According to PBEsol, BaAuIn2Si (I4mm, #107) has a lowest optical phonon at the zone centre (negative if imaginary) of 70.33 cm⁻¹, a resistivity from phonons at 300 K (in the basal plane) of 18.25 μΩ cm, a resistivity from phonons at 300 K (along c) of 53.63 μΩ cm, an electron-phonon coupling constant λ of 0.381 and an electrons' mean free path at 300 K of 9.357 nm.
At the r²SCAN level, CuNiO2 (C2/m, #12) (remark: doubtful) shows a lowest optical phonon at the zone centre (negative if imaginary) of 146.3 cm⁻¹.
According to PET-OMat-S (machine-learned potential), ZnSc3Ru2 (P4/mmm, #123) has a lowest optical phonon at the zone centre (negative if imaginary) of 90.50 cm⁻¹.
At the LDA level, SnCl2 (C2/m, #12) (ε_biax = +2.4% in the (100) plane) shows a lowest optical phonon at the zone centre (negative if imaginary) of 34.19 cm⁻¹.
According to LDA, Sc2GeSe4 (C2/m, #12) has a lowest optical phonon at the zone centre (negative if imaginary) of 68.03 cm⁻¹.
At the PET-OMat-S (machine-learned potential) level, In2Al5As4Sb3 (R3m) shows a lowest optical phonon at the zone centre (negative if imaginary) of 28.82 cm⁻¹.
At the r2SCAN+rVV10 level, SnMgSe2 (P6_3mc, #186) shows a lowest optical phonon at the zone centre (negative if imaginary) of 22.39 cm⁻¹.
According to SevenNet-l3i5 (machine-learned potential), PtB (I4/mmm) has a lowest optical phonon at the zone centre (negative if imaginary) of 112.9 cm⁻¹.
At the PET-OMat-S (machine-learned potential) level, BaSn2S3 (C2/c, #15) shows a lowest optical phonon at the zone centre (negative if imaginary) of 28.75 cm⁻¹, a mean lattice thermal conductivity at 300 K of 0.768 W/(m K) and a mean lattice thermal conductivity at 300 K with a single isotope of each element of 0.772 W/(m K).
According to PET-OMAD-S (machine-learned potential), In2Al (C2/m, #12) has a lowest optical phonon at the zone centre (negative if imaginary) of 44.77 cm⁻¹.
At the Stillinger-Weber (force field) level, Cd2HgSTe2 (Imm2) shows a lowest optical phonon at the zone centre (negative if imaginary) of 56.41 cm⁻¹.
At the PET-MAD-S 1.6 (machine-learned potential) level, stannite Cu2ZnGeTe4 (under uniaxial strain of -1.5% in the [100] direction) shows a lowest optical phonon at the zone centre (negative if imaginary) of 59.18 cm⁻¹.
According to PBEsol, SiGe7 (P-4m2, #115) (-3% [110] uniaxial strain, lateral dimensions fixed) has a lowest optical phonon at the zone centre (negative if imaginary) of 64.64 cm⁻¹.
According to r²SCAN, LiAlO2 (I-42d, #122) (at the lattice parameters of LiGaO2) has a lowest optical phonon at the zone centre (negative if imaginary) of 285.5 cm⁻¹, a mean electronic relative permittivity of 2.666, a long-wavelength refractive index (mean over directions) of 1.633 and a birefringence (extraordinary less ordinary index) of 0.021. In experiments on unstrained LiAlO2 (phase not stated), the refractive index is 1.624 (at 589 nm, in the basal plane).
According to HSEsol, ZrFeRhGa (F-43m, #216) (ε_biax = +0.75% in the (001) plane) has a lowest optical phonon at the zone centre (negative if imaginary) of 193.6 cm⁻¹.
According to PBEsol, Ra2ZnSeO6 (Fm-3m, #225) has a lowest optical phonon at the zone centre (negative if imaginary) of 97.53 cm⁻¹.
At the PBEsol level, Rh4As4Te3S (Cm) shows a lowest optical phonon at the zone centre (negative if imaginary) of 105.1 cm⁻¹.
At the PBEsol level, InGa5B2As8 (R3m, #160) shows a lowest optical phonon at the zone centre (negative if imaginary) of 30.35 cm⁻¹.
At the HSEsol level, FeGaSi (F-43m) (remark: doubtful: a missing or small moment may come from starting with too little spin, or none) shows a lowest optical phonon at the zone centre (negative if imaginary) of 237.1 cm⁻¹.
At the SevenNet-0 (machine-learned potential) level, CuHg2GaSe4 (I-4, #82) (+0.75% [110]/[001] shear strain) shows a lowest optical phonon at the zone centre (negative if imaginary) of 29.23 cm⁻¹.
At the PBEsol level, Cs3Li3Bi2 (R-3m, #166) shows a lowest optical phonon at the zone centre (negative if imaginary) of 31.38 cm⁻¹.
According to LDA, Na3TeF (Pm-3m, #221) (ε_biax = -2.4% in the (001) plane) has a lowest optical phonon at the zone centre (negative if imaginary) of 119.8 cm⁻¹.
At the HSE06 level, LiZrIrPb (F-43m, #216) shows a lowest optical phonon at the zone centre (negative if imaginary) of 136.9 cm⁻¹.
According to SevenNet-0 (machine-learned potential), InGa5P5Sb (P3m1) (+2.4% biaxial strain in the (0001) plane) has a lowest optical phonon at the zone centre (negative if imaginary) of 29.02 cm⁻¹.
At the PBEsol level, Ru3CdAl4 (Pmmm, #47) shows a lowest optical phonon at the zone centre (negative if imaginary) of 95.35 cm⁻¹, an electron-phonon coupling constant λ of 0.197 and an electrons' mean free path at 300 K of 18.09 nm.
According to PET-OMAD-S (machine-learned potential), Ru2GaAl (Fm-3m) (on the lattice of Co2GaAl) has a lowest optical phonon at the zone centre (negative if imaginary) of 241.6 cm⁻¹.
At the PET-OMAD-S (machine-learned potential) level, BaHN (I4mm) shows a lowest optical phonon at the zone centre (negative if imaginary) of 169.4 cm⁻¹.
At the r²SCAN level, Zr8Ni3Ge (P422) shows a lowest optical phonon at the zone centre (negative if imaginary) of 68.90 cm⁻¹.
According to MACE-MPA-0 (machine-learned potential), W5Ag (Cmmm, #65) (ε_biax = +2% in the (001) plane) has a lowest optical phonon at the zone centre (negative if imaginary) of 58.18 cm⁻¹.
At the PBEsol+D3(BJ) level, HSbS2 (C2/m) shows a lowest optical phonon at the zone centre (negative if imaginary) of 59.45 cm⁻¹.
At the PBEsol level, Zn2Hg4Se5Te (P3m1, #156) shows a lowest optical phonon at the zone centre (negative if imaginary) of 16.95 cm⁻¹.
According to PBEsol, Ta2Ti3VC3 (P3m1, #156) has a lowest optical phonon at the zone centre (negative if imaginary) of -63.82 cm⁻¹.